DFT results

orthorhombic Mg5RhIn2 (Amm2) by AM05 -> cell volume V 308.2 Å³, number of atoms in the cell 16, volume per atom 19.26 Å³
triclinic K8HC13O(OH)7 (P-1) by r2SCAN+rVV10 -> unit cell volume 918.3 Å³, number of atoms in the cell 74
trigonal ScAlN2 (P3m1) by PET-OMat-S (machine-learned potential) -> conventional cell volume 151.0 Å³, number of formula units Z 3, volume per atom 12.59 Å³
tetragonal Ba2FeTaO6 (barium iron tantalate) (P4/mmm) by SevenNet-0 (machine-learned potential) (remark: not the ground state) -> conventional cell volume 139.2 Å³, number of formula units Z 1, volume per atom 13.92 Å³
tetragonal NbCoSi2 (P4/nmm) by HSE -> unit cell volume 107.6 Å³, number of atoms in the cell 8, volume per atom 13.45 Å³
scheelite-type BaWO4 (I41/a) by r²SCAN -> volume of the unit cell 403.9 Å³, number of formula units Z 4
tetragonal WO3 (tungsten(VI) oxide) (P4/nmm) by vdW-DF3-opt2 -> unit cell volume 112.2 Å³, number of formula units Z 2
cubic SiGe7 (P-43m) by GFN1-xTB (tight binding) -> conventional cell volume 192.1 Å³, number of formula units Z 1
monoclinic LiMnP2O7 (P21) by r2SCAN+U -> conventional cell volume (22 atoms) 258.5 Å³
Ge3Si2C3 (P3m1) by PET-OMat-S (machine-learned potential) -> cell volume 110.4 Å³, number of atoms in the cell 8
tetragonal LiBa8Ag7Te8F8 (I-4m2) by r2SCAN+rVV10 -> volume of the unit cell (Z = 2) 1569 Å³
Na2Be3S4 (P-6m2) by GGA-PBE -> volume of the conventional unit cell 182.0 Å³, number of formula units Z 1
tetragonal FeSnGe (P4/mbm) by r²SCAN -> unit cell volume (Z = 4) 202.2 Å³, volume per atom 16.85 Å³
rhombohedral Mg3MoO6 (R-3) by r2SCAN+rVV10 -> unit cell volume (hexagonal axes, Z = 6) 643.8 Å³
trigonal IrNi2Si6 (P-3m1) by SevenNet-0 (machine-learned potential) -> unit-cell volume 126.9 Å³, number of atoms in the cell 9, volume per atom 14.10 Å³
cubic Lu6AuIn (Pm-3) by PET-MAD-S 1.6 (machine-learned potential) -> unit cell volume 198.0 Å³, number of formula units Z 1
orthorhombic Ca2MgAsSb (Cmc21) by r²SCAN -> cell volume (20 atoms) 560.9 Å³
trigonal Ta3Ti3CN2 (P3m1) by r2SCAN+SOC -> unit-cell volume (9 atoms) 116.8 Å³
RbH2PO4 (I-42d) by B3LYP -> unit-cell volume (32 atoms) 437.8 Å³
NbCr2RuN2 (P4mm) by PET-OMat-S (machine-learned potential) -> unit cell volume (Z = 1) 65.96 Å³
CoPdO3 (R3c) by GGA-PBEsol -> unit cell volume (hexagonal axes) 291.7 Å³, number of atoms in the cell 30
monoclinic ordered Y2Se0.5S2.5 (C2/m) by r²SCAN -> volume of the unit cell 527.0 Å³, number of atoms in the cell 20
monoclinic KBiHfS4 (P21/m) by r2SCAN+rVV10 -> cell volume 391.7 Å³, number of atoms in the cell 14
orthorhombic MnRuOs (Amm2) by r²SCAN -> unit cell volume 162.5 Å³, number of atoms in the cell 12